{"formula": "double perovskite Ba2MgWO6", "case": "substitutional N on the O site (NO), optimal growth conditions for forming the defect", "xc": "r²SCAN with HSE06 band edges", "formation energy at the VBM for charge state +2 [eV]": -0.41, "formation energy at the VBM for charge state +1 [eV]": 0.68, "formation energy at the VBM for charge state 0 [eV]": 2.14, "formation energy at the VBM for charge state -1 [eV]": 3.82}
{"formula": "MgAgSb", "sg": "I-4c2", "case": "substitutional Sn on the Sb site (SnSb), optimal growth conditions for forming the defect", "xc": "r²SCAN with HSE06 band edges", "formation energy at the VBM for charge state 0 [eV]": 0.84, "formation energy at the VBM for charge state -1 [eV]": 0.84}
{"formula": "sapphire (Al2O3)", "case": "substitutional Ti on the Al site (TiAl), optimal growth conditions for forming the defect", "xc": "r²SCAN with HSE06 band edges", "formation energy at the VBM for charge state +1 [eV]": -3.31, "formation energy at the VBM for charge state -1 [eV]": 7.55, "formation energy at the VBM for charge state -2 [eV]": 16.39, "formation energy at the VBM for charge state -3 [eV]": 24.64}
{"formula": "La2Ag2O2TeSe", "sg": "P4mm", "case": "Ag vacancy, in the growth that favours it most", "xc": "r²SCAN with HSE06 band edges", "remark": "further charges may be stable", "formation energy at the VBM for charge state 0 [eV]": 0.61, "formation energy at the VBM for charge state -1 [eV]": 0.70}
{"formula": "CuSi2P3", "sg": "Cc", "case": "P antisite on the Si site (PSi), 4a site (0.48, 0.08, 0.5), most favorable growth conditions for the defect", "xc": "r²SCAN with HSE06 band edges", "formation energy at the VBM for charge state +1 [eV]": 0.44, "formation energy at the VBM for charge state 0 [eV]": 1.39, "formation energy at the VBM for charge state -1 [eV]": 2.51}
{"formula": "La6MoO12", "sg": "R-3", "case": "Zr on La's site, in the growth that favours it most", "xc": "r²SCAN with HSE06 band edges", "remark": "further charges may be stable", "formation energy at the VBM for charge state +1 [eV]": -1.79, "formation energy at the VBM for charge state 0 [eV]": 0.91}
{"formula": "NaDySe2", "sg": "R-3m", "case": "Na on Dy's site, in the growth that favours it most", "xc": "r²SCAN+rVV10 with HSE06 band edges", "remark": "further charges may be stable", "formation energy at the VBM for charge state -1 [eV]": 1.84, "formation energy at the VBM for charge state -2 [eV]": 2.46}
{"formula": "GaAl3Sb4", "sg": "P-43m", "case": "interstitial H, in the growth that favours it most", "xc": "r²SCAN+rVV10 with HSE06 band edges", "formation energy at the VBM for charge state +1 [eV]": 1.42, "formation energy at the VBM for charge state 0 [eV]": 2.29, "formation energy at the VBM for charge state -1 [eV]": 2.50}